Simulation summary

SrVO3 (strontium vanadium oxide) (space group I4/mcm); r2SCAN+U; convex hull distance ΔE_hull 0.0 meV per atom; mass density 5.39 g cm⁻³
RaClF (space group P4/nmm); r2SCAN+rVV10; convex hull distance ΔE_hull 0.0 meV per atom; E_coh 4.91 eV/atom; mass density 6.23 g cm⁻³; energy of formation including the spin-orbit interaction -3.619 eV/atom
CuSO4 (space group Pnma); r²SCAN; convex hull distance ΔE_hull 0.0 meV per atom; E_coh 4.25 eV/atom; mass density 3.89 g cm⁻³ [experiment: cohesive energy = 2385.2 kJ/mol, or 4.1201 eV per atom (298 K), density = 3.902 g/cm³ (chalcocyanite, synthetic, from X-ray cell)]
C8H10N4NiO6 (space group P21/c); r2SCAN+rVV10; convex hull distance ΔE_hull 164 meV per atom; E_coh 4.87 eV/atom; mass density 2.08 g cm⁻³